Computed values

Q: What does DFT (r2SCAN) give for Sc3Au [Immm, #71]?
A: The nearest neighbours (Sc–Au) is 2.83 Å.

Q: What does Boltzmann equation in r2SCAN give for wolframite-type ScTaO4 [P2/c]?
A: The share of the lattice thermal conductivity that is tunnelling between modes at 300 K by the Boltzmann equation in r2SCAN is 4.09 %, the ratio of the best direction's lattice thermal conductivity to the worst's at 300 K by the Boltzmann equation in r2SCAN is 1.76, the lattice thermal conductivity in its worst direction at 300 K by the Boltzmann equation in r2SCAN is 6.75 W/(m K), the mean width of the phonons, as a share of their frequency, at 300 K by the Boltzmann equation in r2SCAN is 1.58 % and the mean lattice thermal conductivity in r2SCAN at 300 K is 9.45 W/(m K).

Q: What does DFT (PBEsol) give for Mn3Ir4Ga [Pmmm, #47] (remark: doubtful)?
A: The longest distance from Ga to its first shell of neighbours is 2.768 Å.

Q: What does hybrid DFT (HSE06) give for TaVGe [Imma, #74] (-1.6% uniaxial strain along [100])?
A: The volume is 15 Å³/atom.